First-principles data

MnP4 (space group Cc, no. 9), As on the P site (As_P), position 4a, x/a = 0.2, y/b = 0.25, z/c = 0.44
functional: r²SCAN with HSE06 band edges
charge-state transition level (0/−1) referenced to the VBM: 1.32 eV
charge-state transition level (0/−1) under the CBM: 0.40 eV

AlIrFeZr (space group F-43m, no. 216), for T = 300 K
functional: DFT (r2SCAN)
frequency at 50% cumulative lattice thermal conductivity: 83 cm^-1
frequency at 90% cumulative lattice thermal conductivity: 230 cm^-1

Ag2TiO3 (space group C2/c)
functional: DFT (r2SCAN)
calculated electronic band gap: 1.7 eV

CdCu2SiSeS3 (space group Cm, no. 8), In on the Cd site (In_Cd)
functional: r²SCAN with HSE06 band edges
unpaired electron count at charge +1: 0.00
unpaired electron count at charge 0: 1
unpaired electron count at charge -1: 0.00

Nb10Ti2Ba6Si8O51 (space group P1, no. 1)
functional: r²SCAN shifted to the HSE06 gap
n(589 nm) at 29° from c: 1.98
index of refraction at 589 nm approximately perpendicular to the bc-plane: 1.98
refractive index for 589 nm light polarised at an angle of 36° to the b-axis: 2.04

AuCa2Si3 (space group Fmmm, no. 69)
functional: DFT (r2SCAN)
interband imaginary permittivity ε″ at 3 eV: 14
interband imaginary permittivity ε″ at 5 eV: 6.5

orthorhombic SnS (space group Pnma, no. 62), Cd on the Sn site (Cd_Sn), 1 out of 16
functional: hybrid DFT (HSE06)
energy of substitution: 0.1 eV

Rh2O3(III)-type In2O3, for T = 600 K
functional: DFT (r2SCAN)
cubic anharmonic force as a percentage of the harmonic force at classical thermal displacements: 22
four-phonon percentage of the total scattering rate of heat-carrying phonons: 7
tunnelling contribution as a percentage of thermal conductivity: 17